When NaMn$_4$O$_8$ (space group C2/m, No. 12) is calculated with PBE+U, the conventional cell volume (26 atoms) is 347.9 Å³ and the volume per atom is 13.38 Å³. We ran r2SCAN on La$_5$Pb$_3$I (space group P6$_3$/mcm, No. 193) and found that its unit cell volume is 607.1 Å³, its number of atoms in the cell is 18 and its volume per atom is 33.73 Å³. We ran r2SCAN+rVV10 on Mn$_2$VS$_3$ (space group P6$_3$/mcm, No. 193) and found that its unit cell volume is 197.5 Å³, its number of atoms in the cell is 12 and its volume per atom is 16.46 Å³. When orthorhombic zinc tantalate is calculated with r2SCAN, the unit cell volume (Z = 4) is 407.5 Å³. We ran r2SCAN on SnGe$_2$SiC$_2$ (space group P1, No. 1) and found that its unit cell volume is 194.2 Å³ and its number of formula units Z is 2. When NbO$_4$ (space group P4/mcc, No. 124) is calculated with PBE, the conventional cell volume (Z = 2) is 108.1 Å³. We ran PBEsol on InGa2P2Sb (space group Imm2) and found that its cell volume (12 atoms) is 291.1 Å³ and its volume per atom is 24.26 Å³. When KNa$_2$BN$_2$ (space group I4/mmm, No. 139) is calculated with PET-MAD-S 1.6 (machine-learned potential), the cell volume is 181.1 Å³ and the number of formula units Z is 2. When GeSb$_6$S$_{10}$ (space group R$\bar{3}$m, No. 166) is calculated with r2SCAN+rVV10, the cell volume (hexagonal axes, 51 atoms) is 1211 Å³ and the volume per atom is 23.74 Å³. We ran r2SCAN on Sc$_3$AgGa$_2$ (space group P$\bar{3}$m1, No. 164) and found that its unit cell volume is 230.2 Å³ and its number of atoms in the cell is 12. When rutile titanium dioxide is calculated with GFN1-xTB (tight binding), the volume of the conventional unit cell is 55.56 Å³ and the number of formula units Z is 2. When SrZnCl$_4$ (space group I4$_1$/a, No. 88) is calculated with optB88-vdW, the cell volume is 613.8 Å³ and the number of atoms in the cell is 24. When sphalerite (zinc sulfide) is calculated with PBE, the unit cell volume is 161.1 Å³ and the number of formula units Z is 4. When Zn$_3$Sn$_2$Te$_5$ (space group C2/m, No. 12) is calculated with PBEsol, the unit-cell volume is 515.4 Å³, the number of atoms in the cell is 20 and the volume per atom is 25.77 Å³. We ran PBEsol on Ba$_2$Pt$_3$Ga (space group Pmm2, No. 25) and found that its volume of the conventional unit cell (Z = 1) is 151.9 Å³ and its volume per atom is 25.31 Å³. We ran PBEsol on Zr$_6$CN (space group P312, No. 149) and found that its unit cell volume (8 atoms) is 144.9 Å³. When Ca$_6$Se$_5$S (space group C2/m, No. 12) is calculated with r2SCAN+rVV10, the unit-cell volume is 606.7 Å³ and the number of atoms in the cell is 24. When La$_2$Ni$_2$Rh (space group Cmce, No. 64) is calculated with r2SCAN, the cell volume is 392.4 Å³ and the number of formula units Z is 4. When WNbGeSi3 (space group P4/mmm) is calculated with MS-B86bl, the conventional cell volume is 172.1 Å³ and the number of atoms in the cell is 12. We ran EAM (force field) on Ag$_5$Cu$_3$ (space group Amm2, No. 38) and found that its cell volume (Z = 2) is 247.4 Å³. When CsRhTe$_2$ (space group R$\bar{3}$m, No. 166) is calculated with r2SCAN+rVV10, the conventional cell volume (hexagonal axes, 12 atoms) is 364.7 Å³. When half-Heusler LiMgSb (space group F-43m) is calculated with r2SCAN, the volume of the conventional unit cell (12 atoms) is 291.8 Å³. When Y$_8$Ni$_4$AlGa$_3$ (space group I4/mmm, No. 139) is calculated with r2SCAN, the unit cell volume is 674.3 Å³ and the number of formula units Z is 2. When Sr$_2$PtH$_4$ (space group I4/mmm, No. 139) is calculated with PBEsol, the cell volume is 196.2 Å³ and the number of formula units Z is 2. We ran r2SCAN on InGaS$_2$ (space group P2$_1$/m, No. 11) and found that its unit cell volume is 226.1 Å³, its number of formula units Z is 2 and its volume per atom is 28.26 Å³. We ran PET-OMAD-S (machine-learned potential) on In$_4$NPBi$_2$ (space group P3m1, No. 156) and found that its cell volume (Z = 1) is 204.8 Å³ and its volume per atom is 25.60 Å³. When Sr$_2$ScO$_3$Cl (space group P4/nmm, No. 129) is calculated with AM05, the volume of the conventional unit cell is 233.8 Å³, the number of atoms in the cell is 14 and the volume per atom is 16.70 Å³. We ran PET-OMat-S (machine-learned potential) on Fe$_3$TlTe$_3$ (space group P6$_3$/m, No. 176) and found that its cell volume (14 atoms) is 339.1 Å³. When TlB$_4$N$_4$ (space group P2/m, No. 10) is calculated with r2SCAN+rVV10, the volume of the unit cell (18 atoms) is 223.2 Å³. We ran r2SCAN on Mn$_2$PdGa$_8$ (space group P4/mmm, No. 123) and found that its volume of the unit cell (Z = 1) is 186.3 Å³ and its volume per atom is 16.94 Å³. When gallium tantalate (space group Pc, No. 7) is calculated with HSEsol, the unit cell volume is 119.5 Å³ and the number of formula units Z is 2. When Al$_2$SeS (space group P$\bar{6}$m2, No. 187) is calculated with r2SCAN+D3(BJ), the volume of the unit cell is 185.9 Å³ and the number of formula units Z is 2.